Computed values

ZrCrAl in Imma was studied in r²SCAN + spin-orbit coupling, where its μ₀M_spin equals 0.22 T.
Within DFT (r2SCAN), Ba2Pt6InGe in C2/m is found to have a mean imaginary dielectric constant ε₂ due to interband transitions at wavelengths of 800 to 2500 nm of 27.
Within r²SCAN + spin-orbit coupling, Sr2PaNpO8 in P2/m, No. 10 is found to have a valence-band spin-splitting energy of 0.00 meV, a VB spin-splitting coefficient α of 0.00 eV Å, a conduction-electron spin splitting of 0.00 meV and a coefficient α of the linear-in-k spin splitting in the conduction band of 0.00 eV Å.
When TiB2 (P6/mmm) is measured, the formation enthalpy is -304.2 kJ/mol, or -1.051 eV/atom (298 K, nitrogen equilibrium measurements). AlB2-type titanium diboride was studied in hybrid DFT (HSE06) (remark: doubtful: it includes the strain energy of another functional's geometry), where its E_form equals -1.16 eV per atom.
SrAg2Au3 in P6/mmm was studied in DFT (r2SCAN), where its ε″ (interband, 0.5 eV) equals 36, its ε″ (interband, 0.75 eV) equals 24, its ε″ (interband, 1 eV) equals 17, its ε″ (interband, 1.25 eV) equals 16, its ε″ (interband, 1.5 eV) equals 17 and its ε″ (interband, 2 eV) equals 6.5.
sodium selenite (Na2SeO3) in P2_1/c, No. 14 was studied in DFT (r2SCAN), where its effective mass of electrons equals 1.50 m_e.
PbHgSTe in Pmm2, No. 25 (constrained to the CdHgSTe lattice) was studied in SOGGA, where its theoretical Eg^dir equals 0.747 eV.
Within hybrid DFT (HSE06), IrRhIn4 in P4/mmm, No. 123 is found to have a theoretical bandgap of 0.00 eV.